[r2SCAN+rVV10] MgZr2N in P-3m1: magnetic moment per formula unit = 0.00 μB
[LDA+SOC] Mn3CoSn8 in P422 (remark: another spin order may be lower): magnetic moment per formula unit = 1.86 μB
[r2SCAN] Mn6Co5Ru in Immm: magnetic moment per formula unit = 23.38 μB
[r2SCAN] Cs2AgAlAs2 in Ibam: magnetic moment per formula unit = 0.00 μB
[LDA] HfZrVSe6 in P3m1 (remark: another spin order may be lower): magnetic moment per formula unit = 1.06 μB
[r2SCAN+rVV10] Ga2Te3 in Imm2: magnetic moment per formula unit = 0.00 μB
[r2SCAN+U] Ag5CuF8 in Cm: magnetic moment per formula unit = 0.00 μB
[r2SCAN] W5GeB2 in I4/mcm: magnetic moment per formula unit = 0.00 μB
[r2SCAN] rock-salt LuN: magnetic moment per formula unit = 0.00 μB
[r2SCAN] LiReAl in P4/nmm: magnetic moment per formula unit = 0.00 μB
[r2SCAN+U] Cr4B6O15 in P21 (remark: the magnetic order is undecided): magnetic moment per formula unit = 0.00 μB
[PBEsol] Hf8FeCoZn2 in I4/mmm (remark: another spin order may be lower): magnetic moment per formula unit = 0.92 μB
[r2SCAN+U] BaNiO2 in P3121: magnetic moment per formula unit = 2.0 μB
[BEEF-vdW] spinel ZnMn2O4 (remark: in its own antiferromagnetic order): magnetic moment per formula unit = 0.00 μB
[r2SCAN] ZrTe2O8 in P2/c: magnetic moment per formula unit = 0.00 μB
[r2SCAN] RbCO2N5 in Cc: magnetic moment per formula unit = 0.00 μB
[HSEsol] MgGa2Te4 in I-4: magnetic moment per formula unit = 0.00 μB
[vdW-DF3-opt2] FeMo7S16 in P-6m2 (remark: the magnetic order is undecided): magnetic moment per formula unit = 2.00 μB
[PBEsol] MnCdTe2 in P-4m2 (remark: other calculations of this phase find no net moment): magnetic moment per formula unit = 5.00 μB
[r2SCAN+U] corkite (PbFe3(PO4)(SO4)(OH)6): magnetic moment per formula unit = 0.00 μB
[r2SCAN+U] Rb3Fe2O6 in P1: magnetic moment per formula unit = 1.00 μB
[PBEsol] HfFe6Si6 in P6/mmm (remark: not the ground state): magnetic moment per formula unit = 7.14 μB
[r2SCAN] Cs2NaCoF6 in Fm-3m (remark: other calculations of this phase find no net moment): magnetic moment per formula unit = 4.0 μB
[r2SCAN+rVV10] K2Co3Ga13 in Pmma: magnetic moment per formula unit = 0.00 μB